Simulation summary

compound; symmetry; theory; remark; result
Cu₅Bi₆O₁₂; P1̄; DFT-PBEsol; -; unit cell volume (23 atoms) 356.3 Å³
C₄Br₆; C2/m; HSE06+D3(BJ); -; "unit cell volume 600.1 Å³; number of atoms in the cell 20; volume per atom 30.01 Å³"
KNa3WO5; C2/m; r²SCANh; -; "volume of the unit cell 581.2 Å³; number of formula units Z 4"
SmK₃As₂S₈; C2/c; RPBE; -; "volume of the conventional unit cell (Z = 4) 1808 Å³; volume per atom 32.29 Å³"
Rb2AgNiF6; Fm-3m; DFT-r2SCAN; -; cell volume V (40 atoms) 594.9 Å³
MoV₂Ti; Fm3̄m; MS0; -; volume of the conventional unit cell (16 atoms) 233.7 Å³
β-SnF2; P212121; DFT-PBEsol; -; conventional cell volume (Z = 4) 210.3 Å³
NiCd₁₅Si₁₆N₃₂; P1; DFT-r2SCAN; -; volume of the conventional unit cell (64 atoms) 751.4 Å³
In₉Ca; P6₃mc; DFT-PBEsol; -; volume of the unit cell (20 atoms) 537.4 Å³
alpha-V₂O₅; Pmmn; PBE+D3(BJ); -; unit-cell volume (Z = 2) 181.0 Å³
MoKCl₆; C2; r²SCAN+U+rVV10; -; unit cell volume (Z = 2) 447.2 Å³
WTiHfC₂; R3m; HSEsol; -; "cell volume (hexagonal axes) 182.8 Å³; number of formula units Z 3"
Zn₃Au₂Rh; P4/mmm; r²SCAN+rVV10; -; "volume of the conventional unit cell (6 atoms) 87.68 Å³; volume per atom 14.61 Å³"
Sn₃Si; P3m1; PET-MAD-S 1.6 (machine-learned potential); -; cell volume (12 atoms) 375.8 Å³
BeNa₂SiS₄; I4̄; DFT-r2SCAN; -; "volume of the conventional unit cell 320.5 Å³; number of formula units Z 2"
Sn₂Hg₃Ag₃; Pmm2; PET-OMAD-S (machine-learned potential); -; unit-cell volume (8 atoms) 168.3 Å³
NiPtMnFe; P2/m; DFT-PBE; "not the ground state; doubtful"; "unit-cell volume (Z = 1) 53.19 Å³; volume per atom 13.30 Å³"
CoCsS₂; Immm; DFT-r2SCAN; -; "volume of the conventional unit cell 468.8 Å³; number of formula units Z 4"
L12 Ni₃Pt; -; DFT-PBEsol; -; "unit cell volume 46.70 Å³; number of atoms in the cell 4"
TaH₂; Fm3̄m; DFT-PBEsol; -; unit-cell volume (12 atoms) 90.69 Å³
CH₃F₂NOS; P1̄; r²SCAN+D4; -; unit cell volume (18 atoms) 200.8 Å³
Au₃Rb₂CsSbAs; R3m; DFT-r2SCAN; -; unit cell volume (hexagonal axes, 24 atoms) 794.8 Å³
Sn₂Au₂CaSr; P3̄m1; OFR2; -; "volume of the unit cell 148.9 Å³; number of formula units Z 1; volume per atom 24.82 Å³"
Hg3ZrSe2Br6; P21/c; DFT-HSE06; -; volume of the conventional unit cell (24 atoms) 773.8 Å³
Y2CuAu; Fm-3m; DFT-PBEsol; -; cell volume V (Z = 4) 341.1 Å³
UGa2; P6/mmm; DFT-r2SCAN; -; "volume of the unit cell 63.87 Å³; number of formula units Z 1; volume per atom 21.29 Å³"
RuMoCr; Imma; HSE12s; -; "unit cell volume 161.5 Å³; number of formula units Z 4"
HfNa₂O₃; C2/m; DFT-r2SCAN; -; "cell volume 293.5 Å³; number of atoms in the cell 24"
MnCu; P4/nmm; DFT-r2SCAN; -; "cell volume V (4 atoms) 51.68 Å³; volume per atom 12.92 Å³"
Bi₂CdBaRb₂; Pmc2₁; r²SCAN+rVV10; -; "unit cell volume 465.7 Å³; number of atoms in the cell 12"
ZrSc₃O; Pm3̄m; PET-OMAD-S (machine-learned potential); -; "unit cell volume 89.51 Å³; number of atoms in the cell 5; volume per atom 17.90 Å³"
PdRh; I4₁/amd; PET-OMat-S (machine-learned potential); -; unit cell volume (8 atoms) 116.9 Å³